Simulation summary

[PBEsol+DMFT] Ag3CoLa2Si4 (#21) (remark: not the ground state): linear specific heat coefficient γ = 41.18 mJ/(mol K²)
[PBEsol+DMFT] Nb8B3C (#12): linear specific heat coefficient γ = 23.96 mJ/(mol K²)
[PBEsol+DMFT] Cu2RuSc3 (#123): linear specific heat coefficient γ = 9.426 mJ/(mol K²)
[PBEsol+DMFT] PtRu (#123), shear strain of +3.6% between the [100] and [001] directions: linear specific heat coefficient γ = 7.688 mJ/(mol K²)
[PBEsol+DMFT] CoPt2Cu5 (I4/mmm), on the lattice of CoPt2Ni5: linear specific heat coefficient γ = 27.360 mJ/(mol K²)
[PBEsol+DMFT] Cu2Mo (#63), keeping the TiCu2 lattice: linear specific heat coefficient γ = 7.047 mJ/(mol K²)
[PBEsol+DMFT] Co4IrRu (#12): linear specific heat coefficient γ = 119.70 mJ/(mol K²)
[PBEsol+DMFT] In2Ti6O (#225), (111) facet, film thickness 4.8 Å: linear specific heat coefficient γ = 58.824 mJ/(mol K²)
[PBEsol+DMFT] Ti3MgN (#221), keeping the MgZr3N lattice: linear specific heat coefficient γ = 14.805 mJ/(mol K²)
[PBEsol+DMFT] PdHf5 (#123): linear specific heat coefficient γ = 13.086 mJ/(mol K²)
[PBEsol+DMFT] ordered Hf0.5Ti0.5Si2 (#12): linear specific heat coefficient γ = 3.870 mJ/(mol K²)
[PBEsol+DMFT] Co4FeW3 (#139): linear specific heat coefficient γ = 42.144 mJ/(mol K²)
[PBEsol+DMFT] VZrN2 (#51), keeping the ZrTiN2 lattice: linear specific heat coefficient γ = 16.972 mJ/(mol K²)
[PBEsol+DMFT] Pd2CoIrSc4 (#166): linear specific heat coefficient γ = 10.848 mJ/(mol K²)
[PBEsol+DMFT] Al3PtTi2 (#194), (10-10) facet, film thickness 4.5 Å: linear specific heat coefficient γ = 29.610 mJ/(mol K²)
[PBEsol+DMFT] Pt4RhV5 (#123), (110) facet, film thickness 3.8 Å: linear specific heat coefficient γ = 51.72 mJ/(mol K²)